Calculated properties

crystal; space group; theory; result
Hf4Ru7As6; Im-3m; PBEsol; total magnetic moment 0.00 μB per formula unit
Mn3O10Ru2; P4_2/mnm, #136; r2SCAN+U; net magnetic moment 0.00 μB/formula unit